Simulation summary

compound, space group, theory, result
(PH₂Cl)(PCl₃)(POCl₃)·H₂O, No. 1, r2SCAN+rVV10, density ρ 1.78 g cm⁻³; E_hull (compound itself excluded from the hull) 83 meV per atom; cohesive energy (E_coh) 3.05 eV per atom
GdRhC6, P-3m1, r²SCAN, density ρ 5.60 g cm⁻³; E_hull (compound itself excluded from the hull) 152 meV per atom; cohesive energy (E_coh) 6.94 eV per atom; DOS at the Fermi level 0.35 per eV per atom
TiSbTe₂, No. 164, r2SCAN+D4, density ρ 6.02 g cm⁻³; E_hull (compound itself excluded from the hull) 30 meV per atom; DOS at the Fermi level 0.41 per eV per atom
Tl₁₁InI₈ (thallium indium iodide), No. 75, GGA-PBE, density ρ 6.42 g cm⁻³; E_hull (compound itself excluded from the hull) 136 meV per atom; cohesive energy (E_coh) 2.15 eV per atom; DOS at the Fermi level 0.03 per eV per atom
Cs₂Ni₂I₃Br₃, No. 194, r2SCAN+rVV10, density ρ 5.05 g cm⁻³; E_hull (compound itself excluded from the hull) 42 meV per atom; cohesive energy (E_coh) 3.08 eV per atom
Cs₄UO₅ (cesium uranium oxide), No. 79, GGA-PBEsol, density ρ 5.99 g cm⁻³
CaB₈O₆, No. 166, r²SCAN, density ρ 2.47 g cm⁻³; E_hull (compound itself excluded from the hull) 267 meV per atom; cohesive energy (E_coh) 6.32 eV per atom
K2PbO3, Cmc21, r²SCAN, density ρ 4.98 g cm⁻³; E_hull (compound itself excluded from the hull) 29 meV per atom; cohesive energy (E_coh) 3.55 eV per atom